Simulation summary

InGa7As8 (F-43m)
functional: DFT-r2SCAN
magnetic moment: 0.00 μB per formula unit

YCo4Sb2 (P42/mnm)
functional: DFT-r2SCAN
magnetic moment: 6.2 μB per formula unit

NdZnPO (R-3m)
functional: DFT-r2SCAN
remark: 4f moments left out
magnetic moment: 0.00 μB per formula unit

MnFe$_{5}$Cd$_{4}$ (P4/mmm)
functional: DFT-HSE06
remark: another spin order may be lower
magnetic moment: 17.03 μB per formula unit

Li$_{2}$Pd$_{2}$In (P-3m1)
functional: r²SCAN+rVV10
magnetic moment: 0.00 μB per formula unit

Ni$_{4}$Pt (I4/m)
functional: DFT-r2SCAN
magnetic moment: 3.5 μB per formula unit

low-temperature CrI$_{3}$
functional: DFT-HSE06
magnetic moment: 3.0 μB per formula unit

IrSnSb (F-43m)
functional: DFT-r2SCAN
magnetic moment: 0.00 μB per formula unit

Ba$_{9}$Nb$_{2}$O(CN$_{2}$)N$_{8}$ (P-1)
functional: DFT-r2SCAN
magnetic moment: 0.00 μB per formula unit

antiperovskite Cr$_{3}$SnN
functional: HSE12
magnetic moment: 0.00 μB per formula unit

wurtzite-stannite CZGS
functional: DFT-HSE06
magnetic moment: 0.00 μB per formula unit

Cd$_{3}$MnS$_{4}$ (Pmm2)
functional: DFT-HSE06
magnetic moment: 0.00 μB per formula unit